crystal  system  functional  remark  migration barrier for O by vacancies along the easiest path [eV]
3R-CuFeO2  ion: O, by: vacancy, directions: 1  r2SCAN+U (on a learned potential's structures, which DFT didn't relax again where its forces were small, with any size correction from that potential's own relaxations)  here with no correction for the supercell's size  0.70